DFT results

| Compound | Symmetry | Case | expt. | Method | Remark | Computed band gap [eV] |
|---|---|---|---|---|---|---|
| cubic Ca₄₈Ge₇BO₆₄ | Fm3̄m | - | - | HSE06 | - | 0.00 |
| tetragonal MgGa₂SiN₄ | I4̄2m | - | - | HSE06 | - | 4.19 |
| rhombohedral Cu₂WReO₆ | R3̄ | - | - | r²SCAN+U | - | 0.46 |
| rhombohedral aluminium monotelluride | R3m | - | - | HSE06 | - | 1.46 |
| tetragonal MgFeAlO₄ | P4₁22 | - | - | HSE06 | - | 4.30 |
| rhombohedral boron monosulfide | - | - | optical gap = 3.1 eV (rhombohedral (r-BS), powder, absorption onset at 400 nm, p-type, UV-vis absorption) | r²SCAN+rVV10 | - | 2.23 |
| Co2PtPdCuSi | Pmm2 | 1 + 1 superlattice | - | LDA | - | 0.00 |
| ZrNiGa | P-62m | (10-10) surface, 5.9 Å film | - | HSE06 | - | 0.00 |
| monoclinic WGaP | C2 | - | - | PBEsol | doubtful: it relaxed to a cell whose proportions differ from the given one's by over 8% | 0.00 |
| Sr3ScAs3 | Pnma | - | - | HSE06 | - | 1.84 |
| cubic Zr₆In₂N | Fm3̄m | (111) facet, film thickness 5.1 Å | - | PBEsol | - | 0.00 |
| trigonal VMo₂CoP₄ | P3̄m1 | - | - | r2SCAN | - | 0.00 |